Computed values

r2SCAN meta-GGA predicts that LiMgPb2 [P4/mmm] has a DOS(E_F) of 0.32 per eV per atom.
r2SCAN meta-GGA gives Ti2PdPt3 [Cmmm] a ħω_p (intraband, unscreened) of 3.55 eV, a minimum unscreened plasma energy over polarizations of 3.02 eV, a position of the lowest plasmon resonance of 11.34 eV, a solar absorptance at zero transmittance of 41 %, a T_vis of a 10 nm film of 15 % and a spectral extent of optical hyperbolicity of 0.00 eV.
HISS+SOC predicts that ZrIr2Co [P4/mmm] has a Debye temperature from elastic constants of 400.5 K.
r2SCAN meta-GGA gives Ti3GaC2 [P6_3/mmc] a ⟨ε_2^inter⟩ (800–2500 nm) of 25.
r²SCAN+U gives Fe2Ti3P6O24Te [P1] a m_e* (DOS) of 12 m_e, an electron effective density of states (Nc) at 300 K of 1.1e+21 cm^-3, an energy separation to the next conduction band of the same spin of 0.13 eV, an energy separation to the opposite-spin conduction band minimum of 0.16 eV, a valence-band density-of-states effective mass of 16 m_e and a VB effective density of states at 300 K of 1.5e+21 cm^-3.
r2SCAN meta-GGA predicts that Ca2PtAl4Ge2 [I4/mmm] has a ⟨V_Bader⟩(Ca) of 14.8 Å3, a ⟨V_Bader⟩(Pt) of 41.0 Å3, a ⟨V_Bader⟩(Al) of 8.3 Å3 and a ⟨V_Bader⟩(Ge) of 37.9 Å3.
r²SCAN, of the electrons alone, at long wavelengths predicts that Mg2WO5 [Cmcm] has a refractive index of 1.964 and a birefringence δ of 0.138.
r2SCAN meta-GGA predicts that MgTiIn2 [P4/mmm] has a L* (CIELAB colour) of 82, an a* of -2, a b* of -2 and a CIELAB chroma of 2.
r2SCAN meta-GGA gives FePd6Ag [P4/mmm] an EFG V_zz (Fe) of -0.86 ×10²¹ V/m², a (V_xx − V_yy)/V_zz at the Fe site of 0.00, an EFG V_zz (Ag) of 1.19 ×10²¹ V/m² and a (V_xx − V_yy)/V_zz at the Ag site of 0.00.
r2SCAN meta-GGA gives Ba2Sb [I4/mmm] a cell volume per atom of 43.6 Å3/atom.
r²SCAN+U gives FrNiAlF6 [Imma] an average phonon frequency of the Fr atoms of 46 cm⁻¹, an average phonon frequency of the Ni atoms of 236 cm⁻¹, an average phonon frequency of the Al atoms of 462 cm⁻¹ and an average phonon frequency of the F atoms of 318 cm⁻¹.
r²SCAN+U gives Ni2NbBO6 [Pnma] a mass density of 5.38 g cm⁻³ and a decomposition energy ΔE_d (compound minus competing phases) of -14 meV/atom.
r2SCAN meta-GGA gives RhZn2Al [I4/mmm] an absorption cross section per unit volume of a small sphere in water from 400 to 700 nm of 14 μm²/μm³ and an absorption cross section per unit volume of a small sphere in water from 700 to 1350 nm of 7.4 μm²/μm³.
r2SCAN meta-GGA predicts that La4Sn2O [P21/m] has a second-order elastic constant C44 of 26.1 GPa, a second-order elastic constant C55 of 23.3 GPa, a second-order elastic constant C66 of 13.2 GPa, a second-order elastic constant C15 of 19.2 GPa, a second-order elastic constant C25 of -3.1 GPa and a second-order elastic constant C35 of -7.2 GPa.
DFT (PBEsol) predicts that the (100) facet of Ba2MgAsSb [Cmc2_1] (9.5 Å thin film) has a surface ionisation energy of 3.54 eV.
r²SCAN+rVV10 predicts that Ac2MgSiN4 [P2_1/m] has a mass density of 7.92 g cm⁻³, a decomposition energy ΔE_d (compound minus competing phases) of 20 meV/atom and an E_coh of 5.60 eV atom⁻¹.